MoTa2Ti (110) surface [F-43m], slab: large by r2SCAN meta-GGA → adsorption energy of F by r2SCAN -2.297 eV
Zr21Sc15B4C36 [P4/mmm], slab: large by r2SCAN meta-GGA (remark: −2.49 eV on another face) → adsorption energy of F by r2SCAN -0.41 eV
IrRuFeGe (110) surface [F-43m], slab: large by r2SCAN meta-GGA → adsorption energy of F by r2SCAN -0.62 eV